Computed values

Within r2SCAN + spin-orbit coupling, SrSnI₄ (C2/m) is found to have a valence-band spin-splitting energy of 0.00 meV, a valence-band spin-splitting coefficient α of 0.00 eV Å, a conduction-band spin splitting Δc of 0.00 meV and a CB spin-splitting coefficient α of 0.00 eV Å. Within r2SCAN+rVV10, amorphous hafnium titanium oxide (Hf₀.₅₂Ti₀.₄₈O₂) (remark: a learned potential made the glass) is found to have a volumetric mass density of 7.00 g/cm^3.